Within DFT (r2SCAN), ScInW2N6 (Pm, monoclinic) (-3% biaxial strain in the (100) plane) is found to have an atomic volume of 14 Å3/atom.
Within r2SCAN+SOC, ordered Zr0.5Ti0.5C (Pmmn, orthorhombic) is found to have an enthalpy of formation of -1.0 eV per atom.
Within DFT (r2SCAN), amorphous W59Cu29Al12 alloy (remark: a learned potential made the glass; some cells are partly ordered) is found to have a ρ of 14.5 g/cm3.
AlPSe (C2/m, monoclinic) (at 300 K) was studied in r2SCAN+rVV10, where its 50% quantile of the κL-weighted phonon frequency distribution for a 100 nm grain size equals 80 1/cm and its 90% quantile of the κL-weighted phonon frequency distribution for a 100 nm grain size equals 164 1/cm.
Within r2SCAN + SOC, KAuH2 (Pnma, orthorhombic) is found to have a spin splitting ΔEVB of 0.00 meV, a valence-band linear Rashba/Dresselhaus spin-splitting coefficient of 0.00 eV Å, a SOC-induced conduction-band spin splitting of 0.00 meV and a conduction-band spin-splitting coefficient α of 0.00 eV Å.
Hf2Fe3Ga4 (Fmmm, orthorhombic) was studied in DFT (r2SCAN), where its Fermi-level DOS projected onto Hf 5d orbitals (per eV per Hf atom) equals 0.50, its Fermi-level DOS projected onto Fe 3d orbitals (per eV per Fe atom) equals 0.33, its Fermi-level DOS projected onto Ga 4s orbitals (per eV per Ga atom) equals 0.027 and its Fermi-level DOS projected onto Ga 4p orbitals (per eV per Ga atom) equals 0.19.
Er4RhIn (F-43m, cubic) was studied in DFT (r2SCAN), where its erbium 5d occupation number per atom equals 2.0, its occupied Er 5d band center relative to the Fermi level equals -1.72 eV, its rhodium 4d occupation number per atom equals 8.4, its occupied Rh 4d band center relative to the Fermi level equals -2.81 eV, its indium 5s occupation number per atom equals 1.1 and its occupied In 5s band center relative to the Fermi level equals -5.90 eV.
Within DFT (r2SCAN), Yb2Sn (P6_3/mmc, hexagonal) is found to have a tin 5p occupation number per atom of 2.9 and an occupied Sn 5p band center relative to the Fermi level of -2.06 eV.
Within hybrid DFT (HSE06), CsCuPuS3 (Cmcm, orthorhombic) is found to have a theoretical minimum direct band gap of 1.56 eV.
K2PdAs2 (Cmcm, orthorhombic) was studied in r2SCAN+rVV10, where its isochoric specific heat capacity (298 K) equals 0.359 J/(g K).
CSi3 (Pmmn, orthorhombic) was studied in PET-OMat-S (machine-learned potential), where its enthalpy of formation equals 0.1 eV per atom.
Within DFT (r2SCAN), La2Ir4Ge3As (P-4m2) is found to have an elastic constant C11 of 249 GPa, an elastic constant C12 of 115 GPa, an elastic constant C13 of 122 GPa, an elastic constant C33 of 249 GPa, an elastic constant C44 of 71.7 GPa and an elastic constant C66 of 59.3 GPa.
SrMg3SnN4 (Cm, monoclinic) was studied in DFT (r2SCAN) (remark: signs depend on the cell's orientation), where its electronic contribution to the Pockels coefficient r31 equals 2.04 pm/V, its electronic contribution to the Pockels coefficient r53 equals 2.07 pm/V, its electronic contribution to the Pockels coefficient r11 equals 0.57 pm/V, its electronic contribution to the Pockels coefficient r62 equals -0.41 pm/V, its electronic contribution to the Pockels coefficient r33 equals -0.08 pm/V and its electronic contribution to the Pockels coefficient r21 equals -0.40 pm/V.
Within r2SCAN+rVV10, P41212 SiO2(100) on Pa-3 PtAs2(110) is found to have a smallest cross-interface atomic separation of 1.78 angstrom.
Within DFT (r2SCAN), HfRhSn (P-62m, hexagonal) is found to have a free-carrier plasma energy without interband screening of 2.86 eV, a smallest eigenvalue of the unscreened plasma frequency tensor of 0.81 eV, a lowest plasmon energy ħω_pl of 16.41 eV, a total solar absorptance of an opaque surface of 49 %, a visible transmittance T_vis at a film thickness of 10 nm of 18 % and an energy width ΔE of the hyperbolic window of 0.41 eV.
Within DFT (r2SCAN), InGa5As6 (P3m1) is found to have a mass density of 5.337 g/cm3, an average nearest-neighbour interatomic distance of 2.462 angstrom, a unit-cell edge length a of 4.058 angstrom, a lattice parameter c of 19.92 angstrom and an average nearest-neighbor distance at the 4-coordinate As site of 2.488 angstrom.